Calculated properties

NbSiC (space group P4/nmm) by PBEsol => mean density of states in a window of roughly ±0.2 eV centred on E_F 0.457 states/eV per atom
Ag2FeGeSe4 (space group I-42m) by r2SCAN => theoretical density 5.54 g/cm³, energy relative to competing phases 26 meV atom⁻¹, cohesion energy 3.31 eV per atom